Simulation summary

When BaO₆ReSc (P312) is calculated with r2SCAN, the unit cell volume is 139.0 Å³ and the number of formula units Z is 1.
When FeMnV₂ (Fm3̄m) is calculated with r2SCAN (remark: doubtful), the volume of the unit cell is 211.7 Å³, the number of formula units Z is 4 and the volume per atom is 13.23 Å³.
When BrCs₆IO₂ (P4/mmm) is calculated with PBE, the volume of the unit cell is 417.0 Å³ and the number of atoms in the cell is 10.
We ran PBEsol on ordered Mg₀.₅Zn₀.₅O (P4/mmm) and found that its unit cell volume is 38.17 Å³, its number of atoms in the cell is 4 and its volume per atom is 9.542 Å³.